Simulation summary

When tetragonal La2MoO6 (I41/acd, No. 142) is calculated with DFT (r2SCAN), the % change in a per 1% change in cell volume is 0.39 and the relative change in cell parameter c (%) for a relative volume change of 1% is 0.23. When tetragonal SrWO4 (P4/nbm, No. 125) is calculated with DFT (r2SCAN), the % change in a per 1% change in cell volume is 0.46 and the relative change in cell parameter c (%) for a relative volume change of 1% is 0.07. When monoclinic Ba2Ir3O8 (C2/m, No. 12) is calculated with DFT (r2SCAN), the % change in a per 1% change in cell volume is 0.62, the per cent change in b-axis length for a unit-cell volume change of 1 per cent is 0.23 and the relative change in cell parameter c (%) for a relative volume change of 1% is 0.16. We ran DFT (r2SCAN) on CrB-type YSi and found that its % change in a per 1% change in cell volume is 0.32, its per cent change in b-axis length for a unit-cell volume change of 1 per cent is 0.35 and its relative change in cell parameter c (%) for a relative volume change of 1% is 0.33. When triclinic Bi6RuO12 (P-1, No. 2) is calculated with DFT (r2SCAN), the % change in a per 1% change in cell volume is 0.37, the per cent change in b-axis length for a unit-cell volume change of 1 per cent is 0.40 and the relative change in cell parameter c (%) for a relative volume change of 1% is 0.28. When rhombohedral Bi10Te3 (R-3m, No. 166) is calculated with r2SCAN+rVV10, the % change in a per 1% change in cell volume is 0.15 and the relative change in cell parameter c (%) for a relative volume change of 1% is 0.70. When moganite (SiO2) (C2/c, No. 15) is calculated with DFT (r2SCAN), the % change in a per 1% change in cell volume is 0.24, the per cent change in b-axis length for a unit-cell volume change of 1 per cent is 0.42 and the relative change in cell parameter c (%) for a relative volume change of 1% is 0.37. We ran r2SCAN+U on Mn4Nb2O9 (P-3c1) and found that its % change in a per 1% change in cell volume is 0.29 and its relative change in cell parameter c (%) for a relative volume change of 1% is 0.42. We ran DFT (r2SCAN) on LaPd2As2 (I4/mmm) and found that its % change in a per 1% change in cell volume is 0.37 and its relative change in cell parameter c (%) for a relative volume change of 1% is 0.25. When BaPd2As2 (P4/mmm) is calculated with DFT (r2SCAN), the % change in a per 1% change in cell volume is 0.24 and the relative change in cell parameter c (%) for a relative volume change of 1% is 0.51. We ran r2SCAN+rVV10 on SnGe3Te4 (R3m) and found that its % change in a per 1% change in cell volume is 0.16 and its relative change in cell parameter c (%) for a relative volume change of 1% is 0.68. We ran DFT (r2SCAN) on tetragonal Ni8Ir (I4/mmm, No. 139) and found that its % change in a per 1% change in cell volume is 0.34 and its relative change in cell parameter c (%) for a relative volume change of 1% is 0.33. When hexagonal YCuSi (P63/mmc, No. 194) is calculated with DFT (r2SCAN), the % change in a per 1% change in cell volume is 0.20 and the relative change in cell parameter c (%) for a relative volume change of 1% is 0.61. We ran r2SCAN+rVV10 on orthorhombic Y2Se3 (Fddd, No. 70) and found that its % change in a per 1% change in cell volume is 0.40, its per cent change in b-axis length for a unit-cell volume change of 1 per cent is 0.33 and its relative change in cell parameter c (%) for a relative volume change of 1% is 0.28. When tetragonal NdTeO3Br (P4/nmm, No. 129) is calculated with r2SCAN+rVV10, the % change in a per 1% change in cell volume is 0.09 and the relative change in cell parameter c (%) for a relative volume change of 1% is 0.82. We ran DFT (r2SCAN) on Nb7Ru6B8 (P6/m) and found that its % change in a per 1% change in cell volume is 0.33 and its relative change in cell parameter c (%) for a relative volume change of 1% is 0.35.